DFT results

* PtMgCa4 in F-43m, No. 216: r²SCAN electric field gradient V_zz at Mg -0.67 ×10²¹ V/m², electric field gradient asymmetry η at the magnesium nucleus 0.00, magnitude of the Mg quadrupole coupling constant 3.24 MHz, maximum magnesium nuclear quadrupole resonance (NQR) frequency 0.972 MHz
* SrxPb1−xHfO3 (x = 0.5)/PbSnO3 heterostructure, coherently strained to (001)-oriented PrScO3: a dielectric-dependent hybrid + SOC (remark: this method failed a lab check: barrier for electrons) barrier height for electrons going from Sr0.5Pb0.5HfO3 to PbSnO3 -1.42 eV
* Al3FeNbSc in R-3m, No. 166: r²SCAN formation energy with respect to competing phases 18 meV/atom, total DOS at the Fermi energy 0.46 per eV per atom
* 6H-SiC(000-1)/Ba interface: r²SCAN interfacial energy 1.35 J/m2
* AlGa7O12 in P-1, No. 2, at 600 K: r²SCAN κ_ph ∥ a 6.0 W/(m K), lattice thermal conductivity κ_l in the b direction 6.2 W/(m K), lattice part of the thermal conductivity along c 7.0 W/(m K)
* Rb2As3 in Fmmm: r2SCAN and r2SCAN+rVV10 ε_s 7.7
* GaScBa2Se5 in Cmc2_1, No. 36: r2SCAN+rVV10 number of electrons in occupied 4p states per Se atom 5.0, normalized first moment of the occupied Se 4p projected density of states about the VBM -1.73 eV
* scheelite-type BiAsO4: HSE calculated E_gap 4.17 eV
* Cu5Ge2 in R-3m, No. 166: r²SCAN ħω_p (intraband, unscreened) 7.53 eV, minimum principal-axis bare plasma energy ħω_p,min 7.11 eV, ħω of the lowest plasmon 2.34 eV, spectral width of the transmission window above the plasmon 0.00 eV, −ε′/ε″ (633 nm) 3.1, solar absorptance α_s (opaque) 26 %
* In3La12Ca in P4/mmm, No. 123: r²SCAN E_form -0.26 eV/atom
* CrTiC2 in R-3m, No. 166: r²SCAN E_form -0.42 eV/atom
* BaVSbO6 in P312, on the lattice of BaTaSbO6: LDA calculated E_gap 1.33 eV
* ZnMgLa2Te5 in Cmc2_1, No. 36, Mg-site vacancy, in the growth that favours it most: r2SCAN+rVV10 with HSE06 band edges (remark: further charges may be stable) E_form (E_F at midgap) 0.81 eV
* LaNiAgSi2 in P4/nmm: r²SCAN average partial charge on lanthanum by Bader partitioning 1.53 e, average partial charge on nickel by Bader partitioning -0.73 e, average partial charge on silver by Bader partitioning -0.36 e, average partial charge on silicon by Bader partitioning -0.22 e
* BiAgSeS in P6_3mc, No. 186, hole transport: HSE06 + SOC 900 K Seebeck coefficient when doped to 1e+18 carriers per cubic centimeter -63 uV/K, 900 K Seebeck coefficient when doped to 1e+19 carriers per cubic centimeter 570 uV/K, 900 K Seebeck coefficient when doped to 1e+20 carriers per cubic centimeter 419 uV/K, 900 K Seebeck coefficient when doped to 1e+21 carriers per cubic centimeter 223 uV/K
* CdBeS2 in Pna21, Li on Cd's site, in the growth that favours it most: r2SCAN with HSE06 band edges (remark: further charges may be stable) E_form (E_F at midgap) -0.21 eV
* Ir2Hf2Ca in I4/mmm, No. 139: PET-OMat-S (machine-learned potential) (remark: without LO-TO splitting) maximum zone-center phonon frequency (no LO-TO splitting) 196 cm⁻¹
* Ta3MnMg3N8 in R-3m, No. 166: r²SCAN electronic density of states at the Fermi level N(E_F) 0.16 per eV per atom
* Ga3Ti2Zr3 in P6_3/mcm, No. 193: r²SCAN mean on-site interatomic force constant (IFC) for Zr 139 N/m, mean on-site interatomic force constant (IFC) for Ti 123 N/m, mean on-site interatomic force constant (IFC) for Ga 124 N/m
* AlMo5 in C2/m, No. 12: r²SCAN electronic density of states at the Fermi level N(E_F) 0.53 per eV per atom
* Ga3AsSb2 in I-4m2: GGA-PBEsol min. optical phonon freq. at Γ (imag. as negative) 50.65 cm⁻¹, average κ_L at room temperature 18.83 W/(m K), κ_L perpendicular to c at room temperature 20.16 W/(m K), c-axis lattice thermal conductivity at room temperature 16.19 W/(m K), lattice thermal conductivity (κ_xx + κ_yy + κ_zz)/3 at room temperature with one isotope per element 19.21 W/(m K)
* RuLa2B10 in Pbam, No. 55: r²SCAN number of electrons in occupied 5d states per La atom 1.7, barycentre of the filled part of the La 5d band referenced to the Fermi energy -3.96 eV, number of electrons in occupied 4f states per La atom 0.2, barycentre of the filled part of the La 4f band referenced to the Fermi energy -2.19 eV, number of electrons in occupied 4d states per Ru atom 7.0, barycentre of the filled part of the Ru 4d band referenced to the Fermi energy -2.52 eV
* V4Ta2Si3C3 in C2/c, No. 15: r²SCAN ρλ along the worst axis 23.8 ×10⁻¹⁶ Ω m²
* Ru6Ti2B in Fm-3m, No. 225: r²SCAN E_form -0.33 eV/atom
* hexagonal InN(11-20)/cubic LiH(100): r2SCAN+rVV10 work of interfacial separation 0.935 J/m2, closest atomic contact across the interface 1.91 Å, interface dipole Δ 0.994 eV
* Al2Au3Ti4 in C2/m, No. 12: r²SCAN density of states at the Fermi energy including spin-orbit interaction 0.56 per eV per atom
* Ni8Sb in I4/mmm, No. 139: PET-OMat-S (machine-learned potential) compression modulus 185 GPa
* Mg2Y3Sb3O14 in R-3m, No. 166: r²SCAN average volume per atom 12.1 Å³ per atom
* ErCuTe2O6Br in P2_1/c, No. 14: HSE (remark: 4f moments left out) magnitude of the largest Cu magnetic moment within atomic spheres 0.75 Bohr magnetons
* Al2NiTeO6 in C2/c, No. 15: r2SCAN+U magnitude of the Al quadrupole coupling constant 6.23 MHz, maximum aluminum nuclear quadrupole resonance (NQR) frequency 1.67 MHz, electric field gradient V_zz at Te -32.3 ×10²¹ V/m², electric field gradient asymmetry η at the tellurium nucleus 0.62
* PrScO3 in Pnma: r²SCAN (remark: 4f levels left out) energy above the hull (EAH) 0.0 meV/atom, crystallographic density D_x 5.91 g cm⁻³ [experimental value: density = 5.965 g/cm³ (perovskite, from unit-cell volume)]
* tetragonal TaAs(103)/cubic Bi4Ge3O12(110): r2SCAN+rVV10 closest atomic contact across the interface 1.92 Å, interface dipole Δ 0.39 eV